DFT results

Ag2CuCoO4 (P2/m) / r2SCAN+U shifted to the HSE06 gap / n(589 nm, E ⊥ ab) 3.22 / n_b(589 nm) 3.45 / refractive index at 589 nm for light polarized along a 3.76
TiSn9O20 (C2/m), Cl substitutional on O (ClO), Wyck. 4i, x/a = 0.06, y/b = 0, z/c = 0.25 / r2SCAN with HSE06 band edges (remark: further charges may be stable) / E(+/0) - E_VBM 2.87 eV
Ca2Ni12As7 (P-6) / DFT-PBEsol / electron–phonon coupling constant λ 0.43 / relative contribution of the three lowest phonon branches to λ 17 % / superconducting T_c 0.41 K / anisotropic superconducting transition temperature 0.42 K / critical temperature T_c estimated with McMillan's equation 0.48 K / Allen–Dynes T_c 0.49 K
IrAsS (Pca2_1) / DFT-r2SCAN / elastic tensor component C11 400 GPa / elastic tensor component C12 72.9 GPa / elastic tensor component C13 74.3 GPa / elastic tensor component C22 403 GPa / elastic tensor component C23 73.1 GPa / elastic tensor component C33 401 GPa
Ti3Te (Cmcm) / DFT-r2SCAN / lowest ω_opt(Γ) (< 0 if imaginary) 56.80 cm⁻¹
La2In2Sn (C2/m), 119Sn Mössbauer spectrum / DFT-r2SCAN / Sn Mössbauer isomer shift with respect to CaSnO3 or SnO2 1.93 mm/s / quadrupolar splitting for Sn 0.21 mm/s / Sn-site V_zz -2.53 ×10²¹ V/m² / asymmetry parameter of the electric field gradient at Sn 0.28
Ho3Os4Ge13 (Pm-3n) / DFT-r2SCAN / partial DOS of Ho 5d states at E_F per eV and Ho atom 0.28 / partial DOS of Os 5d states at E_F per eV and Os atom 0.45 / partial DOS of Ge 4s states at E_F per eV and Ge atom 0.028 / partial DOS of Ge 4p states at E_F per eV and Ge atom 0.25
Na2CrTiSe4 (P2/m) / DFT-r2SCAN / magnetic moment at the Cr site 3.06 μB / magnetic moment at the Ti site 0.82 μB
SrAuScSe3 (Cmcm) / r2SCAN shifted to the HSE06 gap / theoretical onset–gap separation (E_onset − E_gap) 0.16 eV / energy at which direct absorption first reaches 10 per micrometre 2.72 eV / direct optical absorption coefficient α at λ = 589 nm 2.3 per μm / ideal solar cell efficiency for a 0.5 μm thick absorber with direct absorption only 21.9 %
Co5PtSe12 (C2/m) / r2SCAN+rVV10 / DOS(E_F) 0.56 per eV per atom
Mn3Pd5 (P4/mmm) / DFT-r2SCAN / partial DOS of Mn 3d states at E_F per eV and Mn atom 0.12 / partial DOS of Pd 4d states at E_F per eV and Pd atom 0.15
SrCaCoF7 (Pnma) / r2SCAN+U / elastic tensor component C11 110 GPa / elastic tensor component C12 25.2 GPa / elastic tensor component C13 47.5 GPa / elastic tensor component C22 143 GPa / elastic tensor component C23 42.5 GPa / elastic tensor component C33 135 GPa
HfTi3Zn2 (P4mm) / DFT-r2SCAN / ρ × λ (worst axis) 17.8 ×10⁻¹⁶ Ω m²
MgCdZnSe3 (Cm) / DFT-PBEsol / lowest ω_opt(Γ) (< 0 if imaginary) 49.61 cm⁻¹
Cd2AsP (P2_1/c) / HSEsol / theoretical band gap 0.85 eV
Hf3Au4Ge2 (P-62m) / DFT-r2SCAN / asymmetry parameter of the electric field gradient at Hf 0.01 / Ge-site V_zz -7.28 ×10²¹ V/m² / asymmetry parameter of the electric field gradient at Ge 0.00